Computed values

MoNb (Pm-3m) was studied in DFT-PBEsol, where its unit cell volume equals 32.82 Å³, its number of atoms in the cell equals 2 and its volume per atom equals 16.41 Å³.
TaMnP2 (P-3m1) was studied in MACE-MPA-0 (machine-learned potential), where its unit cell volume (4 atoms) equals 56.07 Å³.
Al4GaSb5 (I-4m2) was studied in PET-OMAD-S (machine-learned potential), where its unit cell volume equals 580.3 Å³ and its number of formula units Z equals 2.
Within DFT-r2SCAN, Ti4Nb4Re4Hg3 (I4/mmm) is found to have a unit cell volume of 516.0 Å³, a number of atoms in the cell of 30 and a volume per atom of 17.20 Å³.
Al23KO34 (Amm2) was studied in DFT-HSE06, where its unit cell volume equals 1231 Å³, its number of formula units Z equals 2 and its volume per atom equals 10.61 Å³.
Within DFT-PBEsol, AlPtLi2 (F-43m) is found to have a unit cell volume of 215.3 Å³ and a number of formula units Z of 4.
Within r2SCAN+rVV10, Al4Tl2Te9 (P4/m) is found to have a unit cell volume (15 atoms) of 475.5 Å³.
Within MACE-MPA-0 (machine-learned potential), Sn2FeSr3O9 (P-3m1) is found to have a unit cell volume (15 atoms) of 201.0 Å³.
Within RPBE, Hf2SrBaO6 (Fm-3m) is found to have a unit cell volume of 592.7 Å³ and a number of atoms in the cell of 40.
Within r2SCAN+rVV10, In2ScP3S12 (I-4) is found to have a unit cell volume of 865.4 Å³ and a number of formula units Z of 2.
Within MACE-MPA-0 (machine-learned potential), Cu3Pt (Pm-3m) is found to have a unit cell volume (Z = 1) of 51.92 Å³.
CsCl-type CsBr (Pm-3m) was studied in PET-OMat-S (machine-learned potential), where its unit cell volume equals 84.83 Å³, its number of atoms in the cell equals 2 and its volume per atom equals 42.41 Å³.
Within DFT-r2SCAN, V2Ti2GeSi (P4mm) is found to have a unit cell volume (6 atoms) of 87.95 Å³.
Hg2O (C2/c) was studied in DFT-r2SCAN, where its unit cell volume equals 245.9 Å³, its number of formula units Z equals 4 and its volume per atom equals 20.49 Å³.
Within SevenNet-l3i5 (machine-learned potential), rock-salt YSe (Fm-3m) is found to have a unit cell volume (Z = 4) of 193.6 Å³.
Within PBE+D3(BJ), Sn2SSe3 (P-3m1) is found to have a unit cell volume of 296.0 Å³ and a number of atoms in the cell of 12.
Within DFT-r2SCAN, Bi2Mg2Ba (P-3m1) is found to have a unit cell volume (Z = 1) of 171.6 Å³.
ZnSb2 (P-3m1) was studied in DFT-PBEsol, where its unit cell volume (3 atoms) equals 71.69 Å³.
Li2H2OS (Pm) was studied in DFT-PBEsol, where its unit cell volume equals 64.14 Å³ and its number of formula units Z equals 1.
Within PET-OMat-S (machine-learned potential), Zn3BeS4 (P-43m) is found to have a unit cell volume of 149.1 Å³, a number of formula units Z of 1 and a volume per atom of 18.64 Å³.
GaAlO3 (P63/mmc) was studied in DFT-PBE, where its unit cell volume (Z = 2) equals 101.1 Å³.
kesterite-type ZnCu2SiS4 was studied in PET-MAD-S 1.6 (machine-learned potential), where its unit cell volume equals 287.0 Å³, its number of atoms in the cell equals 16 and its volume per atom equals 17.94 Å³.
Al4NAs2P (I-4) was studied in DFT-PBEsol, where its unit cell volume equals 292.6 Å³ and its number of formula units Z equals 2.
PtZrSSe3 (Cm) was studied in rev-vdW-DF2, where its unit cell volume (12 atoms) equals 270.1 Å³.
Within r2SCAN+rVV10, Ba4SbSe2 (I41/amd) is found to have a unit cell volume of 1146 Å³ and a number of formula units Z of 4.
CuRhFe (P4/nmm) was studied in DFT-r2SCAN, where its unit cell volume equals 75.72 Å³ and its number of atoms in the cell equals 6.
TaCu2TlS4 (Ama2) was studied in CHGNet 0.3.0 (machine-learned potential), where its unit cell volume equals 794.7 Å³ and its number of formula units Z equals 4.
Within DFT-PBEsol, AgCu2 (Fd-3m) is found to have a unit cell volume (Z = 8) of 318.2 Å³.
Sc2AlInN4 (Pmm2) was studied in PET-OMat-S+D3(BJ) (machine-learned potential), where its unit cell volume equals 87.42 Å³ and its number of formula units Z equals 1.
InGa2Te2 (R3m) was studied in DFT-PBEsol, where its unit cell volume (hexagonal axes) equals 386.3 Å³ and its number of atoms in the cell equals 15.
Within DFT-r2SCAN, rutile NbO2 is found to have a unit cell volume of 70.63 Å³, a number of formula units Z of 2 and a volume per atom of 11.77 Å³.
Ir4B3 (Immm) was studied in DFT-r2SCAN, where its unit cell volume equals 163.8 Å³ and its number of atoms in the cell equals 14.